In₃Ga₃Sb₂As₄ in P3m1
functional: r2SCAN
conventional cell volume (12 atoms): 333.1 Å³
volume per atom: 27.76 Å³